ordered In0.4Ga0.4Al0.2P (#119) was studied in GGA-PBEsol, where its minimum optical phonon frequency ω_min at the Γ point (imaginary modes negative) equals 57.54 cm⁻¹, its mean electronic dielectric constant ε∞ equals 10.38, its average κL at 300 K equals 32.46 W/m·K, its κph(300 K) perpendicular to the c axis equals 38.03 W/m·K, its orientation-averaged phonon thermal conductivity at 300 K for isotopically pure material equals 32.94 W/m·K and its long-wavelength index of refraction (isotropic average) equals 3.222. TaNiGa intermetallic (#216) was studied in r²SCAN, where its average electronic dielectric constant equals 24.24.